First-principles data

## PuFr2O2Cl4 [C2/m]
r2SCAN+U results
unit cell volume (18 atoms): 563.4 Å³

## CuPtNb [P-6m2]
r²SCAN results
cell volume V: 44.49 Å³
number of atoms in the cell: 3

## Heusler AlVFe2
r²SCAN results
conventional cell volume: 181.1 Å³
number of formula units Z: 4
volume per atom: 11.32 Å³

## In3GaO6 [R3]
r2SCAN+rVV10 results
volume of the unit cell (hexagonal axes): 353.7 Å³
number of atoms in the cell: 30

## In2GaBN4 [Cm]
GFN1-xTB (tight binding) results
unit cell volume (Z = 2): 206.5 Å³

## BiVNb2 [P4/mmm]
OFR2 results
volume of the unit cell: 73.15 Å³
number of atoms in the cell: 4

## Th3P4-type La3Se4
optB86b-vdW results
volume of the unit cell (Z = 4): 736.4 Å³

## AuNa4IBrCl [P2/m]
r²SCAN results
cell volume V: 216.7 Å³
number of formula units Z: 1

## NbCo3P2 [I4/mmm]
r2SCAN+rVV10 results
unit-cell volume (Z = 4): 285.8 Å³

## Rb2AgTiF6 [Fm-3m]
SevenNet-l3i5 (machine-learned potential) results
unit cell volume: 712.7 Å³
number of atoms in the cell: 40

## potassium chloropalladite [P4/mmm]
PET-OMat-S (machine-learned potential) results
unit cell volume: 217.0 Å³
number of formula units Z: 1

## InGaAlAs3 [P3m1]
SevenNet-0 (machine-learned potential) results
unit cell volume: 153.4 Å³
number of formula units Z: 1